DFT results

YNi2Sn in Pmma by r2SCAN → interband contribution to ε2 at 0.5 eV 78, interband contribution to ε2 at 0.75 eV 62, interband contribution to ε2 at 1 eV 46, interband contribution to ε2 at 1.25 eV 29, interband contribution to ε2 at 1.5 eV 21, interband contribution to ε2 at 2 eV 17
Pt2AgSi4 in R-3m by r2SCAN → interband contribution to ε2 at 0.5 eV 33, interband contribution to ε2 at 0.75 eV 27, interband contribution to ε2 at 1 eV 20, interband contribution to ε2 at 1.25 eV 22, interband contribution to ε2 at 1.5 eV 20, interband contribution to ε2 at 2 eV 13
Ba2In3Ge in Pmm2 by r2SCAN → interband contribution to ε2 at 0.5 eV 20, interband contribution to ε2 at 0.75 eV 16, interband contribution to ε2 at 1 eV 11, interband contribution to ε2 at 1.25 eV 13, interband contribution to ε2 at 1.5 eV 18, interband contribution to ε2 at 2 eV 17
LaMg8Pd4 in I4/mmm by r2SCAN → interband contribution to ε2 at 0.5 eV 150, interband contribution to ε2 at 0.75 eV 83, interband contribution to ε2 at 1 eV 44, interband contribution to ε2 at 1.25 eV 26, interband contribution to ε2 at 1.5 eV 19, interband contribution to ε2 at 2 eV 11
BaSr5Au4 in C2/m by r2SCAN → interband contribution to ε2 at 0.5 eV 72, interband contribution to ε2 at 0.75 eV 52, interband contribution to ε2 at 1 eV 30, interband contribution to ε2 at 1.25 eV 18, interband contribution to ε2 at 1.5 eV 12, interband contribution to ε2 at 2 eV 6.0
Y2Cu2Al in Immm by r2SCAN → interband contribution to ε2 at 3 eV 5.2, interband contribution to ε2 at 5 eV 7.1
La2Ag3Ga5 in Ibam by r2SCAN → interband contribution to ε2 at 3 eV 13, interband contribution to ε2 at 5 eV 6.3
Ca2Pd4Sb3 in Cmce by r2SCAN → interband contribution to ε2 at 0.5 eV 69, interband contribution to ε2 at 0.75 eV 57, interband contribution to ε2 at 1 eV 41, interband contribution to ε2 at 1.25 eV 23, interband contribution to ε2 at 1.5 eV 16, interband contribution to ε2 at 2 eV 11
Y2Cu7Zn3 in P2/m by r2SCAN → interband contribution to ε2 at 3 eV 7.1, interband contribution to ε2 at 5 eV 7.3
YVSi in P4/nmm by r2SCAN → interband contribution to ε2 at 3 eV 9.8, interband contribution to ε2 at 5 eV 7.6
Ti4CuGa in Cmmm by r2SCAN → interband contribution to ε2 at 3 eV 13, interband contribution to ε2 at 5 eV 7.2
CaInTe2 in P4/mmm by r2SCAN+rVV10 → interband contribution to ε2 at 3 eV 6.2, interband contribution to ε2 at 5 eV 9.7
SrGa2Bi in P2_1/m by r2SCAN+rVV10 → interband contribution to ε2 at 0.5 eV 73, interband contribution to ε2 at 0.75 eV 45, interband contribution to ε2 at 1 eV 25, interband contribution to ε2 at 1.25 eV 19, interband contribution to ε2 at 1.5 eV 18, interband contribution to ε2 at 2 eV 21
ThTe in Pm-3m by r2SCAN+rVV10 → interband contribution to ε2 at 0.5 eV 37, interband contribution to ε2 at 0.75 eV 25, interband contribution to ε2 at 1 eV 20, interband contribution to ε2 at 1.25 eV 20, interband contribution to ε2 at 1.5 eV 19, interband contribution to ε2 at 2 eV 11
Y3MgRh2 in P4/mmm by r2SCAN → interband contribution to ε2 at 3 eV 10, interband contribution to ε2 at 5 eV 9.0
CuAl in P21/m by r2SCAN → interband contribution to ε2 at 3 eV 19, interband contribution to ε2 at 5 eV 6.1